Computed values

- Ni2HfTe2 (R-3m): r2SCAN volumetric mass density 8.22 g/cc, E$_{coh}$ 4.55 eV atom⁻¹, DOS at E$_F$ 0.205 per eV per atom
- TaH$_2$ (P6$_3$mc, No. 186): r2SCAN volumetric mass density 13.17 g/cc, formation energy ΔE$_{cp}$ relative to the most competing phases 10 meV atom⁻¹, E$_{coh}$ 4.36 eV atom⁻¹, DOS at E$_F$ 0.21 per eV per atom